DFT results

Crystal; Space group; Case; Functional; Remark; Result
Lu2BiGa3Mo2O12; I41/acd; temperature: 300; r²SCAN+U; without scattering by spins; "lattice thermal conductivity in its best direction at 300 K by the Boltzmann equation in r2SCAN+U 3.51 W/(m K); mean lattice thermal conductivity with one isotope of each element at 300 K by the Boltzmann equation in r2SCAN+U 3.35 W/(m K); lattice thermal conductivity along a at 300 K by the Boltzmann equation in r2SCAN+U 3.27 W/(m K); lattice thermal conductivity along b at 300 K by the Boltzmann equation in r2SCAN+U 3.27 W/(m K); lattice thermal conductivity along c at 300 K by the Boltzmann equation in r2SCAN+U 3.51 W/(m K)"
P21/c Mg3P2O8(011) on P2/c YTaO4(001); -; -; r²SCAN+rVV10; -; "work of separation 0.96 J/m²; shortest distance across 1.95 Å; interface dipole 1.19 eV"
Cs2NiMnS4; No. 70; -; r²SCAN+rVV10; -; "electrons per atom (filled shells, S 3p) 4.8; band centre from the Fermi level (filled shells, S 3p) -2.90 eV"
1T-niobium(IV) sulfide; -; -; r²SCAN+rVV10; -; "width of hyperbolic range 0.16 eV; mean interband ε2 from 800 to 2500 nm 8.9"
Li2CuW2O8; No. 2; -; r²SCAN+U; -; "density 6.85 g/cm³; energy above competing phases -12 meV/atom"
CsCuO2; No. 63; -; hybrid DFT (HSE06); -; "calculated least direct gap 3.29 eV; calculated band gap with spin-orbit coupling 3.02 eV"
Y5Se6; No. 12; -; r²SCAN+rVV10; -; "plasma frequency 4.13 eV; rms Fermi velocity 6.61 ×10⁵ m/s; resistivity times mean free path 19.8 ×10⁻¹⁶ Ω m²; lowest plasma frequency 3.74 eV; highest plasma frequency 4.60 eV; resistivity times mean free path along best axis 16.3 ×10⁻¹⁶ Ω m²"
BaPt2CuGa4; No. 166; -; hybrid DFT (HSE06); doubtful: it includes the strain energy of another functional's geometry; formation energy -0.62 eV/atom
MgAuAl; No. 189; -; DFT (r2SCAN); -; "quadrupole coupling size (Al) 2.01 MHz; highest NQR line (Al) 0.536 MHz"
RbMgCrI6; No. 149; -; PBEsol+DMFT; -; "largest lasting moment of a d shell in the paramagnet 3.368 μB; largest instantaneous moment of a d shell 3.547 μB"
BaTcH9; No. 194; -; r²SCAN shifted to the HSE06 gap; -; "refractive index at 589 nm (across c) 1.98; refractive index at 589 nm (along c) 2.04"
Sr2Pt4Ge3As; No. 115; -; DFT (r2SCAN); -; "field gradient Vzz (Sr) -1.09 ×10²¹ V/m²; field gradient's asymmetry (Sr) 0.37; quadrupole coupling size (Sr) 8.07 MHz; highest NQR line (Sr) 1.33 MHz; field gradient Vzz (As) -8.82 ×10²¹ V/m²; field gradient's asymmetry (As) 0.00"
UFe8Al4; No. 139; -; DFT (r2SCAN); -; "nearest neighbours (Fe–Fe) 2.42 Å; nearest neighbours (Al–Al) 2.60 Å; nearest neighbours (U–Al) 3.01 Å"
Cu2Zn3Ga; No. 12; -; DFT (r2SCAN); -; "permittivity at 633 nm (ε1) -6.4; permittivity at 633 nm (ε2) 27"
Ta4CN3; No. 221; -; DFT (r2SCAN); -; "shear modulus 157 GPa; Young's modulus 410 GPa; Poisson ratio 0.31; density 15 g/cm³; hydrostatic bulk modulus 351 GPa; universal anisotropy index 1.7"
Zn2Sn2SbAs3; C2; -; hybrid DFT (HSE06); -; calculated least direct gap 0.53 eV
Sr2ScO3I; P4/nmm; -; r²SCAN+rVV10; -; "layer electron affinity 2.43 eV; layer thickness between outermost nuclei 13.05 Å; layer strain when freed 0.0 %; layer spacing in the crystal 16.13 Å; shortest contact between layers 4.25 Å"
Sc2InO; No. 63; -; DFT (r2SCAN); -; "mean Bader basin volume (Sc) 11.8 Å³; mean Bader basin volume (In) 34.0 Å³; mean Bader basin volume (O) 12.4 Å³"
Cd3In3P3Se2S; No. 8; -; hybrid DFT (HSE06); -; volume 26.7 Å³/atom
AgZn6Al3; No. 164; -; DFT (r2SCAN); -; "absorption of a small sphere in water (400 to 700 nm) 5.3 μm²/μm³; absorption of a small sphere in water (700 to 1350 nm) 1.3 μm²/μm³"
sulvanite-type copper vanadium selenide; -; v_Se defect, in the growth regime where the defect forms most readily; r²SCAN with HSE06 band edges; further charges may be stable; formation energy with Fermi level in mid gap 2.64 eV
L12 CuAu3; -; -; DFT (r2SCAN); -; "interband ε2 (0.5 eV) 117; interband ε2 (0.75 eV) 26; interband ε2 (1 eV) 9.7; interband ε2 (1.25 eV) 4.3; interband ε2 (1.5 eV) 2.1; interband ε2 (2 eV) 5.0"
Y3Pt2Ga9; No. 71; -; DFT (r2SCAN); metallic, and in good metals electrons carry most of the heat; "bulk over shear modulus 1.65; longitudinal sound speed 4.62 km/s; transverse sound speed 2.68 km/s; mean sound speed 2.97 km/s; Debye temperature 336 K; minimum lattice thermal conductivity 0.80 W/(m K)"
Sr(BrO3)2·H2O; No. 15; -; DFT (r2SCAN); -; highest polar longitudinal frequency 3659 cm-1